Calculated properties

at 1064 nm, PBE carried to HSE06's gap by Miller's rule gives BeCa2Si3N6 (P1) (wavelength: 1064) a largest phase-matched effective d at 1064 nm of 1.96 pm/V, a phase-matched d²/n³ at 1064 nm of 0.405 pm²/V², a powder's d at 1064 nm of 1.95 pm/V and a largest d for like polarisations at 1064 nm of 3.10 pm/V.
PBEsol gives NbTaC2 (P4/mmm) a bulk modulus of 333 GPa.
r2SCAN predicts that Ga2Pd3Y (P6/mmm) has a density of 8.67 g/cm³, a cohesive energy of 4.49 eV/atom and a states at Fermi level of 0.53 per eV per atom.
HSE06+D3 gives CaLiN (Pnma) a volume of 13.3 Å³ per atom.
r2SCAN predicts that CdAu2La (Fm-3m) has a volume of 23.2 Å³ per atom.
derived from the RPA on formation and cohesion (on PBEsol's orbitals) predicts that berndtite (tin disulfide) (P-3m1) has a formation energy per S atom by the RPA of -0.78 eV.
r²SCAN, from the Fermi surface predicts that IrAcB (Cmce) has a mean plasma frequency of 2.12 eV.
PBEsol gives Al2ScYN4 (R-3m) an elastic constant C13 of 96.59 GPa, an elastic constant C33 of 463.3 GPa, an elastic constant C44 of 123.0 GPa, a Poisson's ratio (Hill average) of 0.251, a longitudinal speed of sound in a polycrystal of 8.927 km/s and a transverse speed of sound in a polycrystal of 5.151 km/s.
PBEsol+DMFT at 600 K predicts that NiBaN (Pnma) has a magnetic ions' share of the states at the poorer edge of the gap by DMFT, taken as 0 if there is no gap or a wide band sets it of 0.0 %.
band alignment in G0W0 (on r²SCAN's bands) predicts that a (0001)-oriented surface of Sn2GeS6 (P-31m) (against: ZnO) has a surface ionisation energy by G0W0 of 7.67 eV, a surface electron affinity by G0W0 of 5.34 eV, a barrier for electrons from ZnO by G0W0 of -0.71 eV, a barrier for holes from ZnO by G0W0 of 0.14 eV and a limiting barrier from ZnO by G0W0 of -0.71 eV.
r2SCAN predicts that ZnCrSbTe (R3m) has a volume of 24.9 Å³ per atom.
PBE predicts that zinc-blende ZnSe (F-43m) (-1% [001] uniaxial strain) has a hole mass (harmonic mean over directions) of 0.208 m_e, an energy relative to the unstrained cell of 0.341 meV/atom and a uniaxial stress, positive in tension of -0.456 GPa. In the lab, unstrained ZnSe (F-43m) shows a hole mass of 0.6 m_e (density-of-states).